First-principles data

Ca2AlVO6 (space group P21/c) by r2SCAN -> volume of the conventional unit cell (20 atoms) 204.8 Å³
lanthanum manganese iron phosphide LaMnFeP2 (space group I-4m2, no. 119) by r2SCAN -> volume of the conventional unit cell 174.5 Å³, number of atoms in the cell 10
C12H9ClMnN8 (space group P-1, no. 2) by r2SCAN+rVV10 -> volume of the conventional unit cell (Z = 2) 681.4 Å³
L21 ScAu2In by PBE -> volume of the conventional unit cell (Z = 4) 314.1 Å³
Ba2SrSeO6 (space group Fm-3m, no. 225) by r2SCAN -> volume of the conventional unit cell 588.4 Å³, number of formula units Z 4
Cu3As (copper(I) arsenide) (space group P6322, no. 182) by r2SCAN -> volume of the conventional unit cell (Z = 2) 119.3 Å³, volume per atom 14.91 Å³
L1₁-ordered PtCu by N12 -> volume of the conventional unit cell (hexagonal axes) 81.30 Å³, number of formula units Z 3, volume per atom 13.55 Å³
cobalt tin germanide CoSnGe (space group F-43m, no. 216) by HSE06 -> volume of the conventional unit cell (Z = 4) 200.6 Å³
indium scandium oxide InScO3 (space group R3c, no. 161) by PBEsol -> volume of the conventional unit cell (hexagonal axes, 30 atoms) 364.3 Å³
cubic BaPbO3 (space group Pm-3m) by MACE-MPA-0 (machine-learned potential) -> volume of the conventional unit cell 82.39 Å³, number of atoms in the cell 5
Ga4PAs2Sb (space group R3m, no. 160) by PET-OMat-S (machine-learned potential) -> volume of the conventional unit cell (hexagonal axes) 589.4 Å³, number of formula units Z 3, volume per atom 24.56 Å³
scandium aluminum nitride Sc2AlN3 (space group P-3m1, no. 164) by PBEsol -> volume of the conventional unit cell (6 atoms) 61.22 Å³
Ga4AlP4N (space group Cm, no. 8) by PBE -> volume of the conventional unit cell 375.2 Å³, number of atoms in the cell 20, volume per atom 18.76 Å³
MgTiF6 (space group R-3) by r2SCAN -> volume of the conventional unit cell (hexagonal axes, 24 atoms) 315.8 Å³
Mo-Ni-Cu compound MoNiCu (space group I4mm, no. 107) by HISS -> volume of the conventional unit cell (6 atoms) 74.09 Å³, volume per atom 12.35 Å³
PbMgS2 (space group P3m1) by PBEsol -> volume of the conventional unit cell 110.9 Å³, number of atoms in the cell 4, volume per atom 27.73 Å³
manganese iron telluride Mn4FeTe5 (space group R-3m, no. 166) by r2SCAN -> volume of the conventional unit cell (hexagonal axes) 724.2 Å³, number of formula units Z 3
MnCoRhGe (space group F-43m) by r2SCAN -> volume of the conventional unit cell (16 atoms) 204.8 Å³
Al-Ir-Li compound AlIrLi2 (space group I4/mmm, no. 139) by LDA -> volume of the conventional unit cell (Z = 2) 105.3 Å³
Zr-Mn-Pt compound ZrMnPt2 (space group I4/mmm, no. 139) by PET-OMat-S (machine-learned potential) -> volume of the conventional unit cell 130.6 Å³, number of formula units Z 2
InNb6Te8 (space group P-6) by r2SCAN -> volume of the conventional unit cell 371.7 Å³, number of formula units Z 1
potassium rubidium thallium sulfide KRb3Tl4S4 (space group P3m1, no. 156) by r2SCAN -> volume of the conventional unit cell 406.5 Å³, number of formula units Z 1, volume per atom 33.88 Å³
GeSi11 (space group P3m1) by GFN1-xTB (tight binding) -> volume of the conventional unit cell (12 atoms) 266.2 Å³, volume per atom 22.19 Å³
Y-Rh-Hg compound Y3Rh4Hg (space group R-3m, no. 166) by r2SCAN -> volume of the conventional unit cell (hexagonal axes) 453.8 Å³, number of atoms in the cell 24
K3ErSi2O7 (space group P63/mcm, no. 193) by r2SCAN -> volume of the conventional unit cell (Z = 6) 1189 Å³
GdBiO3 (space group Cm) by PBEsol -> volume of the conventional unit cell 337.5 Å³, number of formula units Z 4
NbGe2 (space group I4/mmm) by PBE -> volume of the conventional unit cell 100.7 Å³, number of formula units Z 2
copper tungsten oxide Cu2WO4 (space group Fd-3m, no. 227) by SevenNet-l3i5 (machine-learned potential) -> volume of the conventional unit cell (Z = 8) 674.3 Å³
Ca-Cd-Ga compound Ca3Cd2Ga9 (space group Immm, no. 71) by r2SCAN -> volume of the conventional unit cell (Z = 2) 570.6 Å³
In2Al3P2As3 (space group R3m, no. 160) by r2SCAN+D4 -> volume of the conventional unit cell (hexagonal axes, 30 atoms) 713.2 Å³
Zr2Sb (space group I4/mmm) by r2SCAN -> volume of the conventional unit cell 272.3 Å³, number of formula units Z 4
Ta3Ru8Al6Si (space group Cmmm) by r2SCAN -> volume of the conventional unit cell (36 atoms) 510.1 Å³